Simulation summary

According to HSE, delafossite CuInO2 (space group R-3m) has an ε∞ of 4.35, a n of 2.09, a birefringence of 0.172, a below-gap reflectance of 0.124 and an optical polarizability of 6.89 Å³ per formula unit. At the r²SCAN level, Sc3HfCo8 (space group R3m) shows a shear modulus of 31.7 GPa, an elastic modulus (E) of 88.4 GPa, a Poisson ratio of 0.40, a density of 7.98 g cm⁻³, a bulk modulus of elasticity of 143 GPa and a universal anisotropy index A^U of 3.9. At the r²SCAN level, Fe3Co (space group R-3m) shows a m(Fe) of 2.80 μ_B and a m(Co) of 1.99 μ_B. According to r²SCAN, VCu3Au4 (space group Pmma) has a calculated E_gap of 0.0 eV. At the r2SCAN+rVV10 level, PF3 (space group Pc) (treated as non-magnetic) shows a density of 2.25 g cm⁻³ and a cohesion energy of 4.04 eV/atom. According to r²SCAN, Hf2CrPd (space group P4/mmm) has a real relative permittivity (n² − k²) at 633 nm of -1.5 and an ε2 at 633 nm of 21. According to r²SCAN, RbKF3 (space group Imma) has a size of the K NMR quadrupolar coupling CQ of 1.58 MHz and a highest NQR transition frequency for K of 0.864 MHz. According to r2SCAN with HSE06 band edges, the point defect Ru_i in alpha-AlF3 (space group R-3c) (in the growth regime where the defect forms most readily) (remark: further charges may be stable) has a ΔEf(q = +2) with the Fermi energy at the VBM of -3.32 eV, a ΔEf(q = 0) with the Fermi energy at the VBM of 8.97 eV, a ΔEf(q = -1) with the Fermi energy at the VBM of 17.43 eV and a ΔEf(q = -2) with the Fermi energy at the VBM of 27.15 eV. At the r2SCAN+rVV10 level, the cubic PbS (100)/hexagonal InN (11-20) interface shows a work of separation of 1.64 J/m2, a shortest nearest-neighbour distance across the interface of 2.38 Å and an interface dipole barrier of -0.18 eV. At the r²SCAN level, Zn2NpO2(PO4)2 (space group C2/m) shows a Js of 0.061 T. According to HSE, conduction electrons in Ba2DyBiO6 (space group Fm-3m) has a thermopower S with 1e+18 carriers/cm³ at 300 K of -414 μV K⁻¹, a thermopower S with 1e+19 carriers/cm³ at 300 K of -236 μV K⁻¹, a thermopower S with 1e+20 carriers/cm³ at 300 K of -119 μV K⁻¹ and a thermopower S with 1e+21 carriers/cm³ at 300 K of -34 μV K⁻¹. According to DFT-LDA, Zr2W3TiC6 (space group P4mm) (+2% (100) biaxial strain) has a D(E) averaged from about 0.4 eV below to about 0.4 eV above EF of 0.387 states/eV per atom. At the HSE level, the point defect V_Sb in ordered AlSb0.5As0.5 (space group I-42d) (remark: further charges may be stable) shows an E(3+/+) - E_VBM of 0.24 eV, an E_CBM - E(3+/+) of 1.59 eV, an E(+/−) - E_VBM of 1.04 eV and an E_CBM - E(+/−) of 0.79 eV. At the DFT-LDA level, CrV2MoN4 (space group P3m1) shows a calculated E_gap of 0.0 eV. According to r2SCAN+rVV10, the In23MoSe30S6(11-2) surface (space group Cm) (remark: perhaps lowered by a distortion) has an E_surf of 0.4 J/m2. At the GGA-PBEsol level, the neutral point defect Sb_Ta in Ta6GaSb (space group Pm-3) (32-atom host supercell) shows a D(E) averaged from about 0.4 eV below to about 0.4 eV above EF of 0.763 states/eV per atom.